At the r²SCAN with HSE06 band edges level, Eu incorporated on the Mg sublattice (Eu_Mg) in Mg₂SiSe₄ (Pnma, orthorhombic) (crystallographic site 4c, frac. coords. [0.23, 0.25, 0.49]) shows a no-phonon line energy for electron trapping by the defect in charge state +1 of 2.21 eV, a reorganization energy for electron capture by the q = +1 defect of 0.20 eV, a PL band maximum ħω_max for radiative capture of a CBM electron in charge state +1 of 2.01 eV and a luminescence band width at 300 K for capture of an electron by the defect with charge +1 of 0.24 eV.